Formula & Symmetry & Method & Remark & Result \\
\hline
AgIn$_{2}$:Al (8 Al_In per 16 In sites) & - & r2SCAN & it fails the test of stability & volume change on formation from the elements 0.391 %; heat of formation (ΔH$_{form}$) 0.0460 eV/atom; ΔE vs. competing phases 0.079 eV/atom \\
scandium titanium beryllium silicide ScTiBe$_{2}$Si$_{2}$ & P$\bar{3}$m1 & r2SCAN & - & hull distance 29 meV atom⁻¹; E$_{coh}$ 4.85 eV per atom; density of states at the Fermi energy 0.38 per eV per atom; Sommerfeld constant without mass enhancement 5.40 mJ/(mol K²); theoretical density 3.36 g cm⁻³ \\